Q: What does r2SCAN with HSE06 band edges give for N in an interstitial position in zinc-blende silicon carbide?
A: The (2+/1+) level relative to the valence band maximum is 0.55 eV and the (2+/1+) level's depth below the conduction band minimum is 1.68 eV.

Task: estimate the DD-RSH-CAM result for S vacancy in HfSnS3 (Pnma) (site 4c at 0.27 0.25 0.22) (remark: further charges may be stable).
Answer: (2+/1+) level relative to the valence band maximum 0.89 eV, (2+/1+) level's depth below the conduction band minimum 0.93 eV, (1+/0) level relative to the valence band maximum 1.13 eV and (1+/0) level's depth below the conduction band minimum 0.69 eV

Q: What does PBE0 give for the Mo-vacancy pair (Mo_In–V_In) in bixbyite indium oxide (remark: at or just beyond a band edge in HSE06)?
A: The (0/1-) level relative to the valence band maximum is 2.99 eV and the (0/1-) level's depth below the conduction band minimum is 0.31 eV.

Q: What does r2SCAN with HSE06 band edges give for a Zn vacancy in rhombohedral ordered Mg0.5Zn0.5O (R-3m)?
A: The (1-/2-) level relative to the valence band maximum is 1.05 eV and the (1-/2-) level's depth below the conduction band minimum is 3.42 eV.

Task: estimate the PBE0 result for the Sr-F pair (Sr_Hf–F_i) in monoclinic hafnium oxide (P21/c) (remark: Sr_Hf–F_i(-1) can rearrange into a lower defect; the host may rearrange around Sr_Hf–F_i(-1); Sr_Hf–F_i can rearrange into a lower defect).
Answer: (1-/3-) level relative to the valence band maximum 2.62 eV

Task: estimate the r2SCAN with HSE06 band edges result for an Ag vacancy in tetragonal Ag2InBS4 (I-4) (2c (0, 0.5, 0.25)).
Answer: (0/1-) level relative to the valence band maximum 0.11 eV and (0/1-) level's depth below the conduction band minimum 2.04 eV

Q: What does DFT (r2SCAN) give for the Al-Mg pair (Al_Hf–Mg_Hf) in ordered Hf0.5Zr0.5O2 (Pc) (compositionally ordered alloy) (remark: the host may rearrange around Al_Hf–Mg_Hf(0); the host may rearrange around Al_Hf–Mg_Hf(-1))?
A: The (0/1-) level relative to the valence band maximum is 0.42 eV.

Task: estimate the r2SCAN+rVV10 with HSE06 band edges result for a Br dopant on a S site in orthorhombic arsenic monosulfide (Pbcn) (8d: 0.13, 0.12, 0.45).
Answer: (1+/0) level relative to the valence band maximum 0.92 eV, (1+/0) level's depth below the conduction band minimum 0.29 eV, (0/1-) level relative to the valence band maximum 1.20 eV and (0/1-) level's depth below the conduction band minimum 0.01 eV

Q: What does hybrid DFT (HSE06) give for a Ta dopant on an Al site in melt-quenched amorphous AlN (averaged over sites) (remark: this method failed its lab check in oxides; a learned potential made the glass)?
A: The (2+/0) level relative to the valence band maximum is 2.31 eV and the (2+/0) level's depth below the conduction band minimum is 1.21 eV.

Q: What does hybrid DFT (HSE06) give for Sb on Ge's site in kesterite Cu2ZnGeS4 (I-4)?
A: The (1+/0) level relative to the valence band maximum is 0.90 eV, the (1+/0) level's depth below the conduction band minimum is 1.00 eV, the (0/1-) level relative to the valence band maximum is 1.37 eV and the (0/1-) level's depth below the conduction band minimum is 0.53 eV.

Q: What does hybrid DFT (HSE06) give for Cu vacancy in BaCuScTe2Se (Cmcm)?
A: The (0/1-) level relative to the valence band maximum is 0.01 eV and the (0/1-) level's depth below the conduction band minimum is 1.00 eV.

Task: estimate the hybrid DFT (HSE06) result for interstitial H in Ba2ZnBi2 (Ibam) (remark: further charges may be stable).
Answer: (1+/1-) level relative to the valence band maximum 0.07 eV and (1+/1-) level's depth below the conduction band minimum 0.48 eV

Q: What does DD-RSH-CAM give for a S vacancy in tetragonal SrCuSF (P4/nmm)?
A: The (2+/1+) level relative to the valence band maximum is 1.18 eV, the (2+/1+) level's depth below the conduction band minimum is 2.75 eV, the (1+/0) level relative to the valence band maximum is 1.34 eV, the (1+/0) level's depth below the conduction band minimum is 2.59 eV, the (0/1-) level relative to the valence band maximum is 3.55 eV and the (0/1-) level's depth below the conduction band minimum is 0.37 eV.

Q: What does r2SCAN with HSE06 band edges give for a S antisite on the Zn site in orthorhombic Sr2ZnS3 (Pnma) (remark: further charges may be stable)?
A: The (2+/0) level relative to the valence band maximum is 0.70 eV, the (2+/0) level's depth below the conduction band minimum is 2.67 eV, the (1-/2-) level relative to the valence band maximum is 1.73 eV and the (1-/2-) level's depth below the conduction band minimum is 1.65 eV.

Q: What does hybrid DFT (HSE06) give for a Zn interstitial in cubic Zn4B6O13 (I-43m) (remark: further charges may be stable)?
A: The (2+/1+) level relative to the valence band maximum is 3.27 eV, the (2+/1+) level's depth below the conduction band minimum is 2.21 eV, the (1+/0) level relative to the valence band maximum is 3.77 eV and the (1+/0) level's depth below the conduction band minimum is 1.71 eV.

Q: What does r2SCAN with HSE06 band edges give for a Mg interstitial in cubic ordered Mg0.75Zn0.25S (P-43m) (remark: further charges may be stable)?
A: The (2+/0) level relative to the valence band maximum is 3.29 eV and the (2+/0) level's depth below the conduction band minimum is 0.81 eV.

Q: What does r2SCAN+rVV10 with HSE06 band edges give for a Gd dopant on a Ga site in orthorhombic Ga5As3Se3 (Pmm2) (2g (0, 0.34, 0.01)) (remark: 4f levels left out)?
A: The (1+/0) level relative to the valence band maximum is 0.09 eV and the (1+/0) level's depth below the conduction band minimum is 1.38 eV.

Task: estimate the DD-RSH-CAM result for interstitial H in Zn2SiO4-III (Pnma).
Answer: (1+/1-) level relative to the valence band maximum 6.15 eV and (1+/1-) level's depth below the conduction band minimum 0.91 eV

Task: estimate the hybrid DFT (HSE06) result for a N dopant on an O site in monoclinic C12H10MgO5S (C2/c) (at (0.02, 0.24, 0.97), Wyckoff 8f).
Answer: (0/1-) level relative to the valence band maximum 1.62 eV and (0/1-) level's depth below the conduction band minimum 2.56 eV

Task: estimate the hybrid DFT (HSE06) result for H in an interstitial position in tetragonal BaSr2F6 (I4/mmm).
Answer: (1+/1-) level relative to the valence band maximum 5.55 eV and (1+/1-) level's depth below the conduction band minimum 3.11 eV

Q: What does hybrid DFT (HSE06) give for an O vacancy in rhombohedral K2Cd(SeO3)2 (R-3m)?
A: The (1+/0) level relative to the valence band maximum is 2.26 eV and the (1+/0) level's depth below the conduction band minimum is 3.21 eV.

Q: What does hybrid DFT (HSE06) give for H vacancy in LiMg2RuH7 (P63/mmc) (site 2c at 1/3 2/3 0.25) (remark: further charges may be stable)?
A: The (1+/0) level relative to the valence band maximum is 3.38 eV, the (1+/0) level's depth below the conduction band minimum is 1.16 eV, the (0/1-) level relative to the valence band maximum is 3.58 eV and the (0/1-) level's depth below the conduction band minimum is 0.97 eV.

Task: estimate the DFT (r2SCAN) result for the Na-H pair (Na_Cu–H_i) in cuprite (cuprous oxide) (remark: Na_Cu–H_i(-1) is lower with its parts further apart).
Answer: (0/1-) level relative to the valence band maximum 0.85 eV

Q: What does hybrid DFT (HSE06) give for H in an interstitial position in monoclinic Ta3SBr7 (Cm)?
A: The (1+/0) level relative to the valence band maximum is 0.40 eV, the (1+/0) level's depth below the conduction band minimum is 1.18 eV, the (0/1-) level relative to the valence band maximum is 1.31 eV and the (0/1-) level's depth below the conduction band minimum is 0.28 eV.